r2SCAN with HSE06 band edges gives a fluorine-on-selenium substitution in trigonal O2 S1 Se1 Sr2 Zn2 (#156) (remark: further charges may be stable) a transition level ε(-/+) measured from the VBM of 2.18 eV and a transition level ε(-/+) measured down from the CBM of 0.92 eV.